{"compound": "SrIr2Ge2", "space_group": "I4/mmm, #139", "system": "electron transport", "method": "r2SCAN with spin–orbit coupling", "remark": "The undoped crystal's own electrons and holes change the coefficient by 10 μV/K or more up to 10²¹ per cm³ at 300 K, up to 10²¹ at 600 K and up to 10²¹ at 900 K, and the second set's often at heavier doping and lower temperature too. Those values hang on the overlap, and on giving electrons and holes the same relaxation time. HSE06 gives these bands no gap", "S at carrier concentration 1e+18 cm⁻³ and T = 900 K [μV K⁻¹]": -2, "S at carrier concentration 1e+19 cm⁻³ and T = 900 K [μV K⁻¹]": -2, "S at carrier concentration 1e+20 cm⁻³ and T = 900 K [μV K⁻¹]": -2, "S at carrier concentration 1e+21 cm⁻³ and T = 900 K [μV K⁻¹]": -2}
{"compound": "CaMgGeO4", "space_group": "Pnma", "system": "electrons", "method": "HSE06 with spin–orbit coupling", "S at carrier concentration 1e+18 cm⁻³ and T = 900 K [μV K⁻¹]": -529, "S at carrier concentration 1e+19 cm⁻³ and T = 900 K [μV K⁻¹]": -333, "S at carrier concentration 1e+20 cm⁻³ and T = 900 K [μV K⁻¹]": -152}